GaCo4Fe (C2/m, No. 12) by DFT-r2SCAN => net moment 9.86 μB/formula unit